DFT results

* CrNi6Pd (P4/mmm): r2SCAN meta-GGA E_above_hull 84 meV atom⁻¹, cohesive energy 4.39 eV/atom, electronic density of states at the Fermi level N(E_F) 1.12 per eV per atom, band value of the electronic specific heat coefficient 21.04 mJ/(mol K²), mass density 9.30 g/cm^3